Simulation summary

Formula  Symmetry  Theory  Cell volume V [Å³]  Number of formula units Z
IrRh₂Co₅  I4/mmm, #139  MACE-MPA-0 (machine-learned potential)  199.8  2